r2SCAN with HSE06 band edges gives Si replacing Sb in BaBiSbO₆ in P-31c, no. 163 (remark: further charges may be stable) a zero phonon line (electron capture at charge 0) of 1.43 eV, a relaxation energy (electron capture at charge 0) of 1.06 eV, a mean phonon energy (electron capture at charge 0) of 55 meV, a lower bound on the Huang Rhys factor (electron capture at charge 0) of 19.3 and a classical barrier to nonradiative capture (electron capture at charge 0) of 0.03 eV.
TASK predicts that W₂ZrMoS₈ in P3m1, no. 156 (lattice fixed to that of W₂TiMoS₈) has a density of states within about 0.4 eV of the Fermi level of 0.107 states/eV per atom.